Calculated properties

r2SCAN + SOC predicts that K2LiV5O14·5H2O (space group P-1) has a spin-splitting energy ΔE (VB) of 0.00 meV, a valence-band linear Rashba/Dresselhaus spin-splitting coefficient of 0.00 eV Å, a conduction band spin-splitting energy of 0.00 meV and a CB spin-splitting coefficient α of 0.00 eV Å.
DFT (r2SCAN) predicts that monoclinic Cu3NbP4O16 (space group Pm, no. 6) has a second-order elastic constant C46 of 9.7 GPa.
DFT (r2SCAN) gives monoclinic TaCr3Ag2S8 (space group P2/m, no. 10) a hull distance of 17 meV atom⁻¹, an E_coh of 4.29 eV atom⁻¹, a density ρ of 4.99 g/cc and a formation energy with SOC of -0.871 eV atom⁻¹.
r2SCAN+rVV10 gives triclinic LiC2HO4·H2O (space group P1, no. 1) a hull distance of 49 meV atom⁻¹, an E_coh of 4.81 eV atom⁻¹ and a density ρ of 1.95 g/cc.
hybrid DFT (HSE06) gives a chemically disordered alloy of Cu2SiSe1.875S1.125 (space group Cc, no. 9) a calculated E_g of 1.73 eV.
r2SCAN+rVV10 predicts that monoclinic ordered Ba2.5Sr0.5Bi2 (space group C2/m, no. 12) has a n(Ba 5p) per atom summed over filled states of 6.0, a DOS-weighted average of E − E_F over occupied Ba 5p states of -14.47 eV, a n(Bi 6s) per atom summed over filled states of 1.8, a DOS-weighted average of E − E_F over occupied Bi 6s states of -10.24 eV, a n(Bi 6p) per atom summed over filled states of 4.9 and a DOS-weighted average of E − E_F over occupied Bi 6p states of -1.77 eV.
hybrid DFT (HSE06) gives trigonal UGaCsBr6 (space group P-31c, no. 163) a calculated E_g of 2.61 eV.
DFT (r2SCAN) predicts that largely disordered Ti3La on amorphous HfO2 (remark: a learned potential made the glass) has a vacuum work function of the electrode cleaved from the insulator of 3.160 eV and an unrelaxed work of separation of 4.012 J/m².
AFQMC on cohesion (against r2SCAN) predicts that MgB4 (space group Pnma) has an auxiliary-field quantum Monte Carlo correction to the cohesive energy of -0.22 eV atom⁻¹.
r2SCAN+rVV10 with dielectric-dependent hybrid r2SCAN band edges gives CuGaTe2(103)/AgInSe2(103), fit 2 (remark: not checked against measurements) a ΔE_v (CuGaTe2 relative to AgInSe2) of 0.86 eV and a ΔE_c (CuGaTe2 relative to AgInSe2) of 0.95 eV.
DFT (LDA) gives MgCdGe (space group F-43m) a bulk modulus B of 60 GPa.
DFT (r2SCAN) gives Ti8GeSi7 (space group P-1) a n(Ti 3d) per atom summed over filled states of 3.1, a DOS-weighted average of E − E_F over occupied Ti 3d states of -1.99 eV, a n(Ge 4s) per atom summed over filled states of 1.3, a DOS-weighted average of E − E_F over occupied Ge 4s states of -9.76 eV, a n(Ge 4p) per atom summed over filled states of 3.0 and a DOS-weighted average of E − E_F over occupied Ge 4p states of -4.02 eV.
DFT (r2SCAN) predicts that a dilute Bi impurity in B20 FeGe (remark: it replaces Ge; with a chemical potential of 0.0 eV for the replaced atom) has a heat of solution with respect to the pure elemental solute of 2.23 eV.
DFT (r2SCAN) predicts that orthorhombic ZnAu6Ag5 (space group Cmmm, no. 65) has a partial DOS of Ag 4d states at E_F per eV and Ag atom of 0.042, a partial DOS of Au 5d states at E_F per eV and Au atom of 0.089 and a partial DOS of Zn 3d states at E_F per eV and Zn atom of 0.004.
DFT (PBEsol) gives monoclinic SnHgCu2STe3 (space group Cm, no. 8) (under 4.5 GPa) a lowest Γ-point phonon frequency excluding acoustic modes (imaginary reported as negative) of 27.28 cm-1.
DFT (r2SCAN) predicts that orthorhombic Ga2CuCa (space group Cmcm, no. 63) has a NN Cu–Ga separation of 2.51 Å and a NN Ca–Cu separation of 2.95 Å.
DFT (r2SCAN) predicts that Y3Cu4Ge4 (space group Immm) has an unscreened Drude plasma frequency ħω_p of 3.19 eV, an unscreened plasma energy (minimum over polarisation directions) of 2.55 eV, an energy of the lowest-lying plasmon of 15.59 eV, a total solar absorptance of an opaque surface of 51 %, a visible light transmission (VLT) through a 10 nm film of 26 % and a width of the photon-energy range with hyperbolic dispersion of 0.00 eV.
DFT (r2SCAN) predicts that orthorhombic Zn4Ca2Sr (space group Immm, no. 71) has a second-order elastic constant C11 of 37.5 GPa, a second-order elastic constant C12 of 32.6 GPa, a second-order elastic constant C13 of 25.3 GPa, a second-order elastic constant C22 of 52.4 GPa, a second-order elastic constant C23 of 39.1 GPa and a second-order elastic constant C33 of 50.0 GPa.
r2SCAN+rVV10 predicts that PtSn(10-10) deposited on hexagonal La(0001) has an ideal work of separation (W_sep) of 2.65 J/m², a shortest distance across the interface of 3.02 Å and a contact potential difference of 1.13 eV.
r2SCAN + SOC gives electron carriers in triclinic Mo2RuSe4 (space group P-1, no. 2) (remark: The undoped crystal's own electrons and holes change the coefficient by 10 μV/K or more up to 10¹⁸ per cm³ at 600 K and up to 10¹⁹ at 900 K, and the second set's often at heavier doping and lower temperature too. Those values hang on the gap, and on giving electrons and holes the same relaxation time. r2SCAN usually makes a gap too narrow. HSE06 gives these bands a gap of 0.85 eV) a maximum power factor divided by relaxation time at 300 K with a Seebeck coefficient magnitude of at least 100 μV/K of 6.6 ×10¹⁰ W/(m K² s).
DFT (r2SCAN) predicts that RbCuC2 (space group P42/mmc) has a mean Rb on-site force constant of 25 N/m, a mean Cu on-site force constant of 198 N/m and a mean C on-site force constant of 554 N/m.
r2SCAN+U predicts that Ba4Cu6F19 (space group I23) has a partial DOS of Ba 5d states at E_F per eV and Ba atom of 0.013, a partial DOS of Cu 3d states at E_F per eV and Cu atom of 0.96 and a partial DOS of F 2p states at E_F per eV and F atom of 0.050.
DFT (r2SCAN) gives rhombohedral CuRh (space group R-3m, no. 166) a n(Rh 4d) per atom summed over filled states of 8.3, a DOS-weighted average of E − E_F over occupied Rh 4d states of -2.73 eV, a n(Cu 3d) per atom summed over filled states of 9.7 and a DOS-weighted average of E − E_F over occupied Cu 3d states of -2.66 eV.
hybrid DFT (HSE06) predicts that ilmenite-type ZnSiO3 (space group R-3, no. 148) has a calculated smallest direct gap of 6.139 eV and a harmonic mean of the directional hole effective masses of 1.894 m_e.
PBEsol+DMFT gives trigonal NbTaN (space group P31m, no. 157) a largest persistent d-electron local moment in the paramagnet of 0.084 μ_B, a max. d-shell μ_inst of 1.674 μ_B and a quasiparticle mass renormalization of 1.051.
DFT (r2SCAN) predicts that tetragonal AlTiPd2 (space group P4/mmm, no. 123) has an average atomic basin volume of palladium from Bader analysis of 21.1 Å^3, an average atomic basin volume of titanium from Bader analysis of 11.1 Å^3 and an average atomic basin volume of aluminum from Bader analysis of 6.1 Å^3.
DFT (r2SCAN) gives Au2Sb (space group Cmcm) a spectral reflectance R(λ) at 450 nm of 64 %, a spectral reflectance R(λ) at 550 nm of 72 %, a spectral reflectance R(λ) at 633 nm of 77 % and a spectral reflectance R(λ) at 650 nm of 77 %.
r2SCAN+rVV10 predicts that orthorhombic Ca2SrTe3 (space group Immm, no. 71) has a NN Ca–Te separation of 3.17 Å and a NN Sr–Te separation of 3.24 Å.
DFT (r2SCAN) gives amorphous Si46Al25Ti20B9 oxide (remark: a learned potential made the glass) a total dielectric constant (electronic + ionic) of 6.203.
DFT (r2SCAN) gives cubic ordered In0.75Ga1.25O3 (space group Ia-3d, no. 230) a Pugh ratio (K/G) of 2.27, a longitudinal wave velocity of 6.36 km/s, a speed of sound (transverse waves) of 3.35 km/s, a Debye sound velocity v_D of 3.75 km/s, a Debye temperature θ_D of 500 K and a κ_L,min of 1.5 W/(m K).
DFT (PBEsol) gives tetragonal ScCuOTe (space group P4/nmm, no. 129) a harmonic mean of the directional hole effective masses of 0.402 m_e.
DFT (r2SCAN) predicts that monoclinic Ba2YbB2O6Cl (space group P21/m, no. 11) (300 K) has a phonon frequency below which 50% of the heat is carried for a grain size of 100 nm of 49 cm-1 and a phonon frequency below which 90% of the heat is carried for a grain size of 100 nm of 189 cm-1.